Calculations on orthorhombic ErCrO<sub>3</sub> [Pnma] (transition: Néel) with HSE06 fit to orders, Monte Carlo yield a Néel temperature by the fit to orders in HSE06 of 64 K. In the lab, it shows a Néel temperature of 132.9 K (canted antiferromagnet (weak ferromagnet) below TN).

Calculations on tetragonal AlV<sub>2</sub>O<sub>4</sub> [I4<sub>1</sub>/amd] (transition: Néel) with HSE06 fit to orders, Monte Carlo yield a Néel temperature by the fit to orders in HSE06 of 315 K.